At the r2SCAN with spin–orbit coupling level, p-type conduction in monoclinic SrF₄ [C2/m, #12] shows a Seebeck coefficient at 600 K (doping 1e+18 per cm³) of 855 μV/K, a Seebeck coefficient at 600 K (doping 1e+19 per cm³) of 656 μV/K, a Seebeck coefficient at 600 K (doping 1e+20 per cm³) of 458 μV/K and a Seebeck coefficient at 600 K (doping 1e+21 per cm³) of 260 μV/K.
At the HSE06 with spin–orbit coupling level, p-type conduction in monoclinic LiHSO₄ [P2₁/c, #14] (remark: The holes are so heavy that they may hop rather than move in bands, which the calculation assumes) shows a Seebeck coefficient at 600 K (doping 1e+18 per cm³) of 862 μV/K, a Seebeck coefficient at 600 K (doping 1e+19 per cm³) of 664 μV/K, a Seebeck coefficient at 600 K (doping 1e+20 per cm³) of 466 μV/K and a Seebeck coefficient at 600 K (doping 1e+21 per cm³) of 268 μV/K.